First-principles data

Task: estimate the r2SCAN+D4 result for AlPSiSe (P3m1).
Answer: unit cell volume (4 atoms) 90.84 Å³

Task: estimate the r2SCAN+D3(BJ) result for AlScSe3 (No. 156).
Answer: unit cell volume 122.1 Å³ and number of atoms in the cell 5

Task: estimate the SCAN result for Sr2CdSeO6 (Fm-3m).
Answer: unit cell volume (40 atoms) 511.7 Å³

Q: What does PBEsol give for HfMgN4Sc2 (No. 10)?
A: The unit cell volume (Z = 1) is 88.57 Å³.

Q: What does r2SCAN+D3(BJ) give for chalcopyrite InLiTe2?
A: The unit cell volume (16 atoms) is 519.9 Å³ and the volume per atom is 32.49 Å³.

Q: What does MACE-MPA-0+D3(BJ) (machine-learned potential) give for BiI6Sb (No. 146)?
A: The unit cell volume (hexagonal axes) is 979.9 Å³ and the number of formula units Z is 3.

Q: What does r2SCAN give for SiSn (No. 187)?
A: The unit cell volume (4 atoms) is 108.5 Å³.

Q: What does r2SCAN give for AuV47N24 (Cm)?
A: The unit cell volume (144 atoms) is 1502 Å³.

Q: What does r2SCAN+rVV10 give for CNRbS (No. 62)?
A: The unit cell volume (16 atoms) is 445.8 Å³ and the volume per atom is 27.86 Å³.

Task: estimate the PET-OMat-S (machine-learned potential) result for TiWCo3 (Cc).
Answer: unit cell volume 253.8 Å³, number of formula units Z 4 and volume per atom 12.69 Å³

Task: estimate the SevenNet-l3i5 (machine-learned potential) result for Al3As2Sb (No. 156).
Answer: unit cell volume (6 atoms) 155.4 Å³

Task: estimate the r2SCAN result for Cl3CuRb2 (No. 62).
Answer: unit cell volume 685.2 Å³, number of formula units Z 4 and volume per atom 28.55 Å³

Task: estimate the CHGNet 0.3.0 (machine-learned potential) result for cubic O3PbZr (No. 221).
Answer: unit cell volume 74.67 Å³ and number of atoms in the cell 5

Q: What does PBEsol give for InN (F-43m)?
A: The unit cell volume (Z = 4) is 123.5 Å³.

Task: estimate the PET-OMat-S (machine-learned potential) result for N2NbTa (No. 43).
Answer: unit cell volume 706.3 Å³ and number of formula units Z 16

Q: What does PBEsol give for Cu4FeMn2Pt (No. 25)?
A: The unit cell volume (8 atoms) is 99.13 Å³.